At the vdW-DF3-opt1 level, TlSe-type In0.5Ga0.5Te (remark: doubtful) shows a lowest optical phonon frequency at Γ (imaginary shown as negative) of -30.83 cm-1.
At the DFT-PBEsol level, Ti2RuSi2 in P4/mbm shows a lowest optical phonon frequency at Γ (imaginary shown as negative) of 63.83 cm-1.
At the DFT-HSE06 level, BaMg6In2 in #123 shows a lowest optical phonon frequency at Γ (imaginary shown as negative) of 63.11 cm-1.
According to DFT-PBEsol, AgZn2GaSe4 in #121 (uniaxially strained by -2.4% along [110]) has a lowest optical phonon frequency at Γ (imaginary shown as negative) of 44.08 cm-1.
At the DFT-r2SCAN level, FrCs4HBr4 in #87 shows a lowest optical phonon frequency at Γ (imaginary shown as negative) of 10.62 cm-1.
According to SevenNet-0 (machine-learned potential), Zn2Ga3ScO8 in #166 has a lowest optical phonon frequency at Γ (imaginary shown as negative) of 112.3 cm-1.
At the DFT-PBEsol level, Ca2MgAsSb in #36 (under 6 GPa) shows a lowest optical phonon frequency at Γ (imaginary shown as negative) of 61.23 cm-1.
At the DFT-r2SCAN level, CaSc2TiO6 in #148 shows a lowest optical phonon frequency at Γ (imaginary shown as negative) of 159.7 cm-1, an average high-frequency dielectric constant of 4.000, a long-wavelength index of refraction (isotropic average) of 2.000 and a double refraction (ne − no) of -0.344.
At the DFT-PBEsol level, AgCuMgSnTe4 in I-4 (+2% uniaxial strain along [001], other dimensions held) shows a lowest optical phonon frequency at Γ (imaginary shown as negative) of 37.53 cm-1.
At the PET-OMat-S (machine-learned potential) level, Y3TiN4 in #65 shows a lowest optical phonon frequency at Γ (imaginary shown as negative) of 61.69 cm-1.
According to CHGNet 0.3.0 (machine-learned potential), Cr2Mn in #63 (under biaxial strain of -1.6% in the (010) plane) has a lowest optical phonon frequency at Γ (imaginary shown as negative) of 31.74 cm-1.
At the SevenNet-0+D3(BJ) (machine-learned potential) level, MgGa2Se3Te in #1 shows a lowest optical phonon frequency at Γ (imaginary shown as negative) of 69.49 cm-1.
According to DFT-r2SCAN, ordered PbSnS0.5Se1.5 in #25 (uniaxially strained by +1.5% along [010]) has a lowest optical phonon frequency at Γ (imaginary shown as negative) of -115.5 cm-1.
At the DFT-PBEsol level, BaSnF6 (barium hexafluorostannate) in #166 (uniaxial ε_[11-20] = +2%, ε⊥ = 0) shows a lowest optical phonon frequency at Γ (imaginary shown as negative) of -27.49 cm-1, an average high-frequency dielectric constant of 2.409 and a long-wavelength index of refraction (isotropic average) of 1.552.
At the DFT-r2SCAN level, YAgSeS in #156 shows a lowest optical phonon frequency at Γ (imaginary shown as negative) of 12.06 cm-1, an average high-frequency dielectric constant of 6.622, a long-wavelength index of refraction (isotropic average) of 2.573 and a double refraction (ne − no) of -0.012.
At the rev-vdW-DF2 level, As4Se3 in R-3m (at 3 GPa) shows a lowest optical phonon frequency at Γ (imaginary shown as negative) of 48.60 cm-1.
At the PET-OMAD-S (machine-learned potential) level, CsRbS in #131 shows a lowest optical phonon frequency at Γ (imaginary shown as negative) of 32.79 cm-1.
According to PET-MAD-S 1.6+D3(BJ) (machine-learned potential), Ca3SeC3 in Cmmm has a lowest optical phonon frequency at Γ (imaginary shown as negative) of 49.56 cm-1.
According to r²SCAN+D3(BJ), ordered PtS1.5Te0.5 in #156 (under biaxial strain of +1.5% in the (0001) plane) has a lowest optical phonon frequency at Γ (imaginary shown as negative) of 37.24 cm-1.
At the DFT-HSE06 level, SrPtSn in #129 shows a lowest optical phonon frequency at Γ (imaginary shown as negative) of -43.68 cm-1.
According to DFT-r2SCAN, Sr6AlFeO2 in Fm-3m (-1.5% uniaxial strain along [111]) (remark: doubtful) has a lowest optical phonon frequency at Γ (imaginary shown as negative) of -33.12 cm-1.
At the DFT-PBEsol level, N2H8AtCl in #216 (under 1.5 GPa) shows a lowest optical phonon frequency at Γ (imaginary shown as negative) of 82.76 cm-1, an average high-frequency dielectric constant of 3.548, a long-wavelength index of refraction (isotropic average) of 1.884 and a double refraction (ne − no) of 0.000.
According to SevenNet-0 (machine-learned potential), Ni7Pb in #187 has a lowest optical phonon frequency at Γ (imaginary shown as negative) of 77.53 cm-1.
According to DFT-r2SCAN, TaRu2Al in #225 (lattice fixed to that of TaCo2Al) has a lowest optical phonon frequency at Γ (imaginary shown as negative) of 224.7 cm-1.
According to SG4, AgHg2GaTe4 in I-42m has a lowest optical phonon frequency at Γ (imaginary shown as negative) of 22.41 cm-1.
At the PET-OMAD-S (machine-learned potential) level, Mg4YSc3Ir2 in #38 (under biaxial strain of -1.5% in the (010) plane) shows a lowest optical phonon frequency at Γ (imaginary shown as negative) of 97.43 cm-1.
According to DFT-HSE06, B3AlP3As in #38 (under 1.5 GPa) has a lowest optical phonon frequency at Γ (imaginary shown as negative) of 73.02 cm-1.
At the DFT-HSE06 level, h-TiAl2 (strained +6.75% in shear between [100] and [001]) shows a lowest optical phonon frequency at Γ (imaginary shown as negative) of 220.7 cm-1.
According to DFT-PBEsol, Sc4ZrCu in #123 has a lowest optical phonon frequency at Γ (imaginary shown as negative) of 67.05 cm-1, a basal-plane resistivity due to electron-phonon scattering at 300 K of 64.60 micro-ohm cm, a phonon-limited resistivity along the c axis at 300 K of 144.6 micro-ohm cm, an electron-phonon interaction constant lambda of 0.641 and an electronic mean free path ℓ at 300 K of 2.170 nm.
According to DFT-r2SCAN, Ga4AlBAs6 in #156 has a lowest optical phonon frequency at Γ (imaginary shown as negative) of 42.61 cm-1, a κl,avg (300 K) of 17.63 W m-1 K-1, a phonon thermal conductivity perpendicular to the c-axis at 300 K of 19.32 W m-1 K-1 and a mean phonon thermal conductivity κph at 300 K, excluding phonon-isotope scattering of 17.91 W m-1 K-1.
According to DFT-PBEsol, LaMn2Ga2 in #139 (remark: not the ground state) has a lowest optical phonon frequency at Γ (imaginary shown as negative) of 112.5 cm-1.
At the DFT-PBEsol level, CsRb2At3 in #164 (under biaxial strain of +1% in the (0001) plane) shows a lowest optical phonon frequency at Γ (imaginary shown as negative) of 29.57 cm-1, an average high-frequency dielectric constant of 3.164, a long-wavelength index of refraction (isotropic average) of 1.779 and a double refraction (ne − no) of 0.001.